DFT results

| Crystal | Symmetry | Method | Remark | Result |
|---|---|---|---|---|
| ZnSnSbAs | Cc, #9 | r2SCAN+rVV10 | - | volume of the unit cell (Z = 4) 445.8 Å³; volume per atom 27.86 Å³ |
| TaWMo2C4 | P3m1, #156 | DFT-r2SCAN | - | cell volume 85.36 Å³; number of formula units Z 1 |
| LaGa2 | P6/mmm, #191 | DFT-PBE | - | unit cell volume 72.36 Å³; number of formula units Z 1; volume per atom 24.12 Å³ |
| TiNiGe half-Heusler | - | DFT (LDA) | - | conventional cell volume 169.8 Å³; number of formula units Z 4; volume per atom 14.15 Å³ |
| PtNiAl2 | P21, #4 | DFT-PBE | - | unit cell volume 109.8 Å³; number of formula units Z 2 |
| Ta4V4GaGe3 | P2/m, #10 | DFT-PBEsol | - | unit cell volume 177.1 Å³; number of atoms in the cell 12; volume per atom 14.76 Å³ |
| C16H6S6 | C2/c, #15 | r2SCAN+D3(BJ)-ATM | - | cell volume 1424 Å³; number of formula units Z 4 |
| Nb3In6Si | P-6m2, #187 | DFT-r2SCAN | - | unit cell volume 209.0 Å³; number of atoms in the cell 10 |
| KFe12As6 | P-31m, #162 | DFT-r2SCAN | - | unit cell volume 292.0 Å³; number of atoms in the cell 19 |
| CdHgSeTe | Pmm2, #25 | revPBE+D3(BJ) | - | volume of the unit cell (4 atoms) 126.6 Å³ |
| Fe5Ni3 | Cmmm, #65 | DFT (LDA) | doubtful | volume of the unit cell 161.6 Å³; number of atoms in the cell 16 |
| Al6P5Sb | P3m1, #156 | optB88-vdW | - | volume of the unit cell 266.6 Å³; number of formula units Z 1 |
| NiAg2Cu5 | Pmmm, #47 | DFT-r2SCAN | - | volume of the conventional unit cell (8 atoms) 102.9 Å³ |
| V8Ga | I4/mmm, #139 | DFT-r2SCAN | - | unit cell volume (Z = 2) 243.9 Å³; volume per atom 13.55 Å³ |
| Tm2Pd3Si5 | Ibam | DFT-PBE | - | cell volume (Z = 4) 674.8 Å³ |
| Mg2InBi | P4/mmm, #123 | DFT (LDA) | - | cell volume V 95.92 Å³; number of formula units Z 1 |